* PuLi₂Rb₃F₉ (P3̄m1, #164): r2SCAN+U average Bader charge of Rb 0.90 e, average Bader charge of Li 0.92 e, average Bader charge of Pu 2.68 e, average Bader charge of F -0.80 e
* Rb₅H₃Cl₂ (C2/m, #12): DFT-HSE06 calculated minimum direct energy gap 4.42 eV, calculated fundamental gap including spin–orbit effects 4.16 eV
* cubic In₂O₃: DFT-PBEsol (remark: doubtful) εs 11.4
* Sn₃NiCa (Cmmm, #65): DFT-r2SCAN Ni quadrupolar coupling magnitude 12.9 MHz, Ni NQR frequency ν_NQR (highest line) 6.50 MHz
* In₂Te (P3̄m1, #164): DFT-r2SCAN softest optical mode frequency at q = 0 (negative if unstable) 68.24 cm-1
* CrOF (Pmmn, #59): r2SCAN+U+rVV10 exfoliation energy normalised by in-plane area 26.7 meV/Å²
* AgRu2 (P63/mmc): DFT-r2SCAN average DOS within approximately ±0.2 eV of the Fermi level 1.062 states/eV per atom, orientationally averaged unscreened plasma frequency 6.404 eV, in-plane Drude plasma frequency 6.930 eV, ħω_p,c 5.194 eV, direction-averaged resistivity scaling figure of merit (ρ0λ) 6.324 10⁻¹⁶ Ω m², basal-plane resistivity scaling figure of merit (ρ0λ) 5.115 10⁻¹⁶ Ω m²
* Zn₇MgO₈ (Cm, #8): vdW-DF-C09 hole eff. mass (directional harmonic avg.) 0.596 mₑ
* I-WCu₂S₄ (I4̄2m, #121), hydrogen interstitial: r2SCAN+rVV10, against HSE06's band edges donor transition level below the conduction band minimum 1.07 eV, acceptor level above the VBM 2.05 eV, depth ΔE of the deepest defect level from the closer of Ec and Ev 1.07 eV
* palmierite-type V₂Sr₃O₈: HSE06+BSE exciton binding energy (lowest direct state) 1.957 eV, optical gap (lowest bright exciton) 3.663 eV, n_BSE(589 nm) 2.008
* Ca₄N₂ClI (R3̄m, #166): DFT-HSE06 V/N 20.9 Å³/atom
* YPt₂(110) (Fd3̄m) on top of Bi₂Ru₂O₇(110) (Fd3̄m): r2SCAN+rVV10 work of separation 3.83 J m-2, minimum atom–atom distance between film and substrate 2.07 Å, work function of YPt₂ minus that of Bi₂Ru₂O₇ -1.53 eV
* SiSn (P6₃mc, #186), -1% (0001) biaxial strain: DFT-r2SCAN softest optical mode frequency at q = 0 (negative if unstable) 37.35 cm-1
* Sn₂Zn₂AsP₃ (C2, #5), free holes: HSE06 + SOC Seebeck coefficient at 300 K and a carrier concentration of 1e+18 cm⁻³ 443 uV/K, Seebeck coefficient at 300 K and a carrier concentration of 1e+19 cm⁻³ 260 uV/K, Seebeck coefficient at 300 K and a carrier concentration of 1e+20 cm⁻³ 122 uV/K, Seebeck coefficient at 300 K and a carrier concentration of 1e+21 cm⁻³ 37 uV/K
* Al₂Zn₃ (Fddd, #70): DFT-r2SCAN mean Zn Bader volume 16.6 Å³, mean Al Bader volume 13.8 Å³
* Al₃In₃Sb₂As₄ (P3m1, #156): r2SCANh strong-absorption onset (α = 10 μm⁻¹) 2.528 eV, optical reflectance for 589 nm light 31.68 %, n(589 nm) 3.556, 589 nm extinction coefficient 0.251, n(193 nm) 1.384, 193 nm extinction coefficient 2.647